DFT results

Within r²SCAN, CaPuN2 [R-3m] is found to have an energy above hull of 0.0 meV/atom, a cohesive energy of 5.17 eV/atom, a density of 8.57 g/cm³ and a formation energy with spin-orbit coupling of -1.489 eV/atom. BaCu₂(AsO₄)₂ [P2₁/c, no. 14] was studied in r²SCAN, where its energy above hull equals 10 meV/atom, its cohesive energy equals 4.52 eV/atom and its density equals 4.95 g/cm³. Ag₂GeS₃ [Cc, no. 9] was studied in r²SCAN, where its energy above hull equals 7 meV/atom, its cohesive energy equals 3.37 eV/atom and its density equals 4.79 g/cm³. Measurements on Ag2GeS3 (orthorhombic, Cmc21) find a density of 4.828 g/cm³ (calculated from lattice parameters, X-ray). C₂H₈CaO₆P₂ [C2/c, no. 15] was studied in r²SCAN+rVV10, where its energy above hull equals 22 meV/atom, its cohesive energy equals 4.61 eV/atom and its density equals 2.01 g/cm³.